First-principles data

With PET-MAD-S 1.6 (machine-learned potential), we obtain for AlCu2La in R-3m, No. 166 a cell volume per atom of 19.6 Å3/atom.